Computed values

According to r²SCAN+rVV10, monoclinic Tl2CeBiSe4 (P2/m, No. 10) has a field gradient Vzz (Bi) of 6.92 ×10²¹ V/m², a field gradient's asymmetry (Bi) of 0.62, a quadrupole coupling size (Bi) of 70.6 MHz and a highest NQR line (Bi) of 11.4 MHz.